Computed values

Compound	Space group	Theory	Result
Sc6InGa2S3	C2/m, No. 12	vdW-DF3-opt2	unit-cell volume (Z = 2) 465.8 Å³
InCuFe2Se4	I-42m	MACE-MPA-0 (machine-learned potential)	unit-cell volume 378.4 Å³; number of formula units Z 2
Sc2InN3	Immm, No. 71	DFT (r2SCAN)	unit-cell volume 142.6 Å³; number of formula units Z 2
Hf2Zr2CN3	P4mm, No. 99	vdW-DF3-opt2	unit-cell volume (Z = 1) 96.07 Å³